Calculated properties

## intermetallic TiCoCuIn (F$\bar{4}$3m)
DFT (LDA) results
cell volume V (Z = 4): 216.2 Å³
volume per atom: 13.51 Å³